Computed values

| Formula | Symmetry | Theory | Remark | Result |
|---|---|---|---|---|
| ThLiO2 | No. 166 | r²SCAN | the magnetic order is undecided | net magnetic moment 0.00 μB per formula unit |
| LuSF | No. 166 | GGA-PBE | - | net moment 0.00 μB/formula unit |